DFT results

| formula | space group | theory | result |
|---|---|---|---|
| Ta3NbO10 | Pm | DFT (PBEsol) | unit cell volume 193.1 Å³; number of formula units Z 1 |
| orthorhombic C3Si | Pmma, no. 51 | hybrid DFT (HSE06) | cell volume V 63.33 Å³; number of formula units Z 2 |
| rock-salt NbC | Fm-3m | r2SCANh | unit cell volume (Z = 4) 89.36 Å³ |
| monoclinic P2O5 | Cm, no. 8 | r2SCAN+rVV10 | unit cell volume 159.2 Å³; number of atoms in the cell 14 |
| trigonal ordered In0.25Ga0.75P0.5As0.5 | P3m1, no. 156 | SCAN+rVV10 | unit cell volume (8 atoms) 181.0 Å³; volume per atom 22.62 Å³ |
| calcite LuBO3 | - | DFT (PBEsol) | unit cell volume (hexagonal axes, Z = 6) 336.5 Å³; volume per atom 11.22 Å³ |
| monoclinic LiAsSe2 | Cm, no. 8 | MACE-MPA-0+D3(BJ) (machine-learned potential) | unit cell volume 164.6 Å³; number of atoms in the cell 8; volume per atom 20.58 Å³ |
| trigonal TiSn3S3Se5 | P3m1, no. 156 | rVV10 | conventional cell volume 297.3 Å³; number of atoms in the cell 12 |